Simulation summary

* As5 In1 Sn4 [R3m]: r²SCAN+rVV10 n-type DOS effective mass 0.12 m_e, CB effective density of states at 300 K 1e+18 cm^-3, ΔE to next CB 0.33 eV, effective hole mass 0.39 m_e, density of states effective mass of holes 1.7 m_e, effective DOS Nv (T = 300 K) 5.7e+19 cm^-3